PET-OMAD-S (machine-learned potential) gives ordered Ge0.5Si0.5O2 [I-4, #82] a single-crystal elastic constant C44 of 32.38 GPa, a Poisson's ratio ν_H in the Hill approximation of 0.113, a polycrystalline P-wave velocity of 4.615 km s⁻¹, a S-wave velocity of the polycrystalline material of 3.047 km s⁻¹ and a Debye temperature Θ_D from the average sound velocity of 398.5 K.

r²SCAN predicts that Al5Mo [C2/m, #12] has a volumetric mass density of 4.16 g/cm³, an E_compound − E_competing phases of 132 meV per atom, a cohesion energy of 4.07 eV/atom and a N(E_F) of 0.43 per eV per atom. In the lab, Al5Mo (phase not stated) shows a density of 3.981 g/cm³ (X-ray).

HSE06 predicts that YO2H2F [P21/m, #11] has a calculated band gap of 6.54 eV.

r²SCAN gives BC2N [Pmm2, #25] a formation energy per atom of -0.15 eV/atom.

r²SCAN predicts that Ir2HfLiH6 [Fm-3m, #225] has a volumetric mass density of 11.06 g/cm³, an E_compound − E_competing phases of 190 meV per atom, a cohesion energy of 3.87 eV/atom and a N(E_F) of 0.16 per eV per atom.

r²SCAN+U predicts that Rb3Li2Mn3O8 [C2/m] has a volumetric mass density of 3.45 g/cm³.

r²SCAN linear response, Monte Carlo predicts that GaMnCuS3 [Cm, #8] has an AFM transition temperature T_N from linear-response J_ij of 42 K.

PBEsol gives KBiF4 [R-3m] (window: 120 400) a Raman shift of the strongest line from 120 to 400 cm⁻¹ of 159 cm⁻¹, a Raman scattering efficiency of the strongest peak in the 120–400 cm⁻¹ range of 41.3 10⁻⁹ per cm and steradian, a combined scattering efficiency of all Raman peaks from 120 to 400 cm⁻¹ (longitudinal optical phonons omitted) of 74.4 10⁻⁹ per cm and steradian, a fraction of the full spectrum's integrated Raman intensity due to the strongest line from 120 to 400 cm⁻¹ of 33 % and an ω_max(Γ) without LO-TO splitting of 420 cm⁻¹.

r²SCAN+rVV10 predicts that K2Na2O3 [Immm, #71] has a formation energy per atom of -1.20 eV/atom.

r²SCAN gives wurtzite CdO [P63mc, #186] a calculated band gap of 0.16 eV. Measurements on CdO (rocksalt, Fm-3m) find a band gap of 0.84 eV (300 K, indirect).

r²SCAN predicts that half-Heusler MgLiP has a volumetric mass density of 1.93 g/cm³, an E_compound − E_competing phases of -89 meV per atom and a cohesion energy of 3.13 eV/atom.

r²SCAN predicts that AlMgLa3SrO8 [Amm2, #38] has a calculated min. direct gap of 3.29 eV.